Computed values

Sr₂AlNbO₆ (#225) by r2SCAN => highest phonon frequency 849 cm-1, mean phonon frequency 351 cm-1, Debye temperature of the mean phonon frequency 674 K, widest phonon gap 114 cm-1, zero point energy 65.3 meV/atom, isochoric specific heat at 298 K 0.492 J/(g K)
La2Rh4PdSb3 (P-4m2) by r2SCAN => field gradient Vzz (La) 5.11 ×10²¹ V/m², field gradient's asymmetry (La) 0.23, quadrupole coupling size (La) 25.4 MHz, highest NQR line (La) 5.42 MHz, field gradient Vzz (Pd) 1.11 ×10²¹ V/m², field gradient's asymmetry (Pd) 0.00
Cu₄Sn₃Bi (#25) by SG4 => energy of formation -0.05 eV per atom
a-Ga₉Ge₃₂Se₅₉ (at.%) by a learned potential => density 4.511 g/cm³, number density 35.694 atoms/nm³, mean coordination 2.907
Ba2Ag2S2Se (C2/m) by PBEsol (remark: doubtful) => static permittivity 13.3
C₁₆H₁₂K₂O₆ (#14), V_C, Wyckoff position 4e at (0.47, 0.07, 0.02), chemical potentials fixed by the host's decomposition products by r2SCAN+rVV10 with HSE06 band edges (remark: Its formation energy is below zero at every Fermi level, so either the crystal takes up this defect in bulk, or a competing phase that would limit it isn't listed) => formation energy with Fermi level at valence band top (charge 0) -0.19 eV, formation energy with Fermi level at valence band top (charge -1) 5.41 eV, formation energy with Fermi level at valence band top (charge -2) 9.57 eV
Rb₂VSe₅ (#5), (001) surface, film thickness 14.8 Å by HISS (remark: not the ground state) => largest spin moment on one atom 1.056 μB
SrIn6Sn4 (P-6m2) by r2SCAN => width of hyperbolic range 0.00 eV, mean interband ε2 from 800 to 2500 nm 74
Hf₃CrAl₂C₂ (#156), neutral Nᵢ, supercell of 32 atoms by r2SCAN => density of states within about 0.4 eV of the Fermi level 0.350 states/eV per atom, spin polarisation near the Fermi level 8.66 %, net spin moment of the cell 7.253 μB, largest spin moment on one atom 2.053 μB
LaTl₂Sn (#123) by r2SCAN => interband ε2 (0.5 eV) 76, interband ε2 (0.75 eV) 65, interband ε2 (1 eV) 39, interband ε2 (1.25 eV) 32, interband ε2 (1.5 eV) 28, interband ε2 (2 eV) 17
Zr₃Ir₄Ge₂Si₂ (#71) by r2SCAN => states at the Fermi level 0.54 per eV per atom
In₂VF₆ (#14) by r2SCAN+U => gap slope with pressure -63.6 meV/GPa, theoretical gap slope with log volume 1.12 eV, theoretical least direct gap slope with log volume 0.96 eV, log moment slope with log volume 0.07, hydrostatic bulk modulus 17.7 GPa